Formula	Symmetry	Method	Remark	Result
CaYPd<sub>4</sub>Ga<sub>2</sub>	P-6m2	r2SCAN meta-GGA	-	unit cell volume (8 atoms) 151.5 Å³; volume per atom 18.94 Å³
RbAu<sub>2</sub>PSe<sub>4</sub>	I222	r²SCAN+SOC	-	cell volume V (16 atoms) 474.9 Å³
YZr<sub>4</sub>N<sub>6</sub>	Cmcm	r2SCAN meta-GGA	-	cell volume V (44 atoms) 561.9 Å³
Mo<sub>2</sub>CSi	R-3m	DFT-LDA	-	cell volume (hexagonal axes, 12 atoms) 150.4 Å³
AgLaPt<sub>2</sub>Al<sub>2</sub>	P-3m1	PET-MAD-S 1.6 (machine-learned potential)	-	volume of the unit cell (6 atoms) 115.5 Å³; volume per atom 19.25 Å³
La<sub>2</sub>AlLuO<sub>6</sub>	Pm	DFT (PBEsol)	-	unit cell volume 162.4 Å³; number of formula units Z 1
K9Ca3Rh4Si4	Fmmm	r2SCAN meta-GGA	-	volume of the unit cell (320 atoms) 15150 Å³; volume per atom 47.34 Å³
t-HfO<sub>2</sub>	-	revTPSS	-	volume of the unit cell 65.89 Å³; number of formula units Z 2
1T-VCl<sub>2</sub>	-	optB88-vdW	-	cell volume V 62.61 Å³; number of formula units Z 1; volume per atom 20.87 Å³
HfTiTa2Cr2	C2/m	HSE06 hybrid DFT	-	volume of the conventional unit cell 193.7 Å³; number of formula units Z 2; volume per atom 16.14 Å³
Ca<sub>4</sub>Ni<sub>3</sub>CoSi<sub>8</sub>O<sub>24</sub>	P2	r²SCAN+U	-	unit-cell volume 439.2 Å³; number of atoms in the cell 40
GaAlP2	R3m	DFT (PBE)	-	unit cell volume (hexagonal axes) 250.3 Å³; number of atoms in the cell 12; volume per atom 20.86 Å³
Sr2Fe2O5	Pnma	r²SCAN+U	-	unit-cell volume 489.6 Å³; number of formula units Z 4; volume per atom 13.60 Å³
Li<sub>3</sub>NiIn<sub>2</sub>O<sub>6</sub>	C2/m	r²SCAN+U	-	conventional cell volume 241.2 Å³; number of formula units Z 2
RbIn3Se2	P6/mmm	PET-OMAD-S (machine-learned potential)	-	cell volume 172.1 Å³; number of atoms in the cell 6; volume per atom 28.68 Å³
SrZn2	I41/amd	DFT (PBEsol)	-	cell volume V (12 atoms) 293.9 Å³
Zr<sub>2</sub>Ni<sub>2</sub>GeSi	P4mm	r²SCAN+rVV10	-	volume of the conventional unit cell 91.87 Å³; number of atoms in the cell 6; volume per atom 15.31 Å³
PSe<sub>2</sub>S<sub>3</sub>F	P1	BEEF-vdW	doubtful: it relaxed to a cell whose proportions differ from the given one's by over 8%	unit cell volume 201.1 Å³; number of atoms in the cell 7; volume per atom 28.73 Å³
C<sub>10</sub>H<sub>8</sub>MnN<sub>14</sub>	P-1	r²SCAN+rVV10	-	unit cell volume 727.3 Å³; number of formula units Z 2; volume per atom 11.02 Å³
Cs<sub>2</sub>CoBrF<sub>3</sub>	P-3m1	r2SCAN meta-GGA	-	conventional cell volume 378.1 Å³; number of formula units Z 2; volume per atom 27.01 Å³
GeBiSbTe4	R3m	rev-vdW-DF2	-	unit cell volume (hexagonal axes) 669.9 Å³; number of atoms in the cell 21
Sc<sub>2</sub>TaNbO<sub>8</sub>	C2	MACE-MPA-0 (machine-learned potential)	-	conventional cell volume 273.9 Å³; number of atoms in the cell 24
WMoSSe<sub>3</sub>	Pm	rev-vdW-DF2	-	cell volume V (12 atoms) 239.0 Å³; volume per atom 19.91 Å³
Cs<sub>3</sub>P<sub>2</sub>	C2/c	HSEsol	-	cell volume 736.6 Å³; number of formula units Z 4